DFT results

| compound | symmetry | method | magnetization [T] | spin polarization at the Fermi level [%] |
|---|---|---|---|---|
| rhombohedral SnCrNi2O6 | R3, rhombohedral | r2SCAN+U | 0.68 | 100 |